Computed values

| Crystal | Space group | lab value | Theory | Remark | Bulk modulus K [GPa] |
|---|---|---|---|---|---|
| MgMnO3 | R-3 | - | r²SCAN+U | - | 182 |
| Pt2Sc3 | P-3m1 | - | r²SCAN | - | 117 |
| InCu2Mg | Fm-3m | - | r²SCAN | - | 94 |
| KAgSe | P4/nmm | - | r²SCAN+rVV10 | - | 34 |
| GaRh3La3 | Cmcm | - | r²SCAN | - | 88 |
| YNi2Ga | P63/mmc | - | r²SCAN | - | 102 |
| GaPd2Fe | P4/mmm | - | LDA | - | 199 |
| HgMg2Te3 | Imm2 | - | PET-OMAD-S (machine-learned potential) | - | 38 |
| InPtPdLa | P-6m2 | - | r²SCAN | - | 98 |
| Cu3AuSn4Sb4 | P-43m | - | HSE | - | 68 |
| MgGeS2 | R-3m | - | GGA-PBEsol | - | 76 |
| Ni2SrP4 | Fddd | - | r²SCAN | - | 110 |
| C14H14Cu2I2N4 | C2/c | - | r²SCAN+rVV10 | - | 14 |
| ordered Ba0.75Sr0.25Ag | Pmm2 | - | r²SCAN | - | 24 |
| TiTa3C2 | P21/c | - | r²SCAN | - | 248 |
| FeMoSc | Imma | - | r²SCAN | - | 129 |
| AgNiCoF6 | C2/c | - | r²SCAN+U | - | 55 |
| NiLa2 | C2/m | - | r²SCAN | - | 33 |
| NaCl-type thallium bromide | - | TlBr (Pm-3m): bulk modulus 22.4 GPa | r²SCAN+rVV10 | - | 22 |
| CsSmCdTe3 | Cmcm | - | r²SCAN+rVV10 | - | 21 |
| MnWVGe | F-43m | - | MACE-MPA-0 (machine-learned potential) | not the ground state | 150 |
| Pt3Rh3Ta2 | Pmmm | - | r²SCAN | - | 289 |
| PtMg3Y3Si2 | P-62m | - | r²SCAN | - | 81 |
| SnZn3Y4 | R-3m | - | r²SCAN | - | 66 |
| orthorhombic scandium molybdate | - | - | r²SCAN | - | 33 |
| Ir5Ti4Mg | P4/mmm | - | r²SCAN | - | 207 |
| ScCuCoGa | F-43m | - | GGA-PBEsol | - | 140 |
| Cu4MgCa2Si3 | P-4m2 | - | r²SCAN | - | 87 |
| double perovskite NbScBa2O6 | - | - | r²SCAN | - | 160 |
| NiY4Te2Se | P2/m | - | r²SCAN+rVV10 | - | 67 |
| ScLu3CS3 | Amm2 | - | PET-OMAD-S (machine-learned potential) | - | 101 |
| MgBiO3 | R3 | - | r²SCAN | - | 123 |